We ran HSE06+D3(BJ) on P2Se3 (P-3m1) and found that its unit cell volume is 97.94 Å³ and its number of formula units Z is 1.

We ran DFT-LDA on Na2SeO4 (Fddd) and found that its volume of the unit cell is 740.4 Å³ and its number of atoms in the cell is 56.

When AlCoLa (C2/m) is calculated with GGA-PBEsol, the unit cell volume (12 atoms) is 232.7 Å³.

When GeCAs$_{2}$O (Cc) is calculated with GGA-PBEsol, the unit cell volume (Z = 4) is 326.9 Å³ and the volume per atom is 16.34 Å³.

We ran PET-OMat-S (machine-learned potential) on AgPd$_{4}$Ca$_{5}$ (P4/mmm) and found that its volume of the conventional unit cell is 229.2 Å³ and its number of formula units Z is 1.

When Mg$_{2}$AsN$_{3}$ (Cmc2$_{1}$) is calculated with r²SCAN, the volume of the unit cell is 287.3 Å³, the number of formula units Z is 4 and the volume per atom is 11.97 Å³.

When Sc$_{2}$Y$_{2}$CAs$_{2}$ (I4/mmm) is calculated with r²SCAN, the volume of the unit cell (Z = 2) is 282.4 Å³.

When PbCu$_{2}$SiO$_{4}$ (Pmmm) is calculated with PBE+D3(BJ), the unit cell volume (Z = 1) is 89.48 Å³ and the volume per atom is 11.19 Å³.

When NpK$_{2}$Cl$_{6}$ (C2/m) is calculated with r²SCAN+rVV10, the cell volume is 529.9 Å³ and the number of atoms in the cell is 18.

We ran rev-vdW-DF2 on Sr2CdSn3 (Cm) and found that its conventional cell volume (12 atoms) is 375.8 Å³ and its volume per atom is 31.31 Å³.

We ran r²SCAN on Cu$_{3}$PdMg$_{4}$ (P4/mmm) and found that its unit cell volume (8 atoms) is 122.7 Å³ and its volume per atom is 15.34 Å³.

We ran SevenNet-0 (machine-learned potential) on KBiHf2O6 (P4/mmm) and found that its unit cell volume (10 atoms) is 140.3 Å³.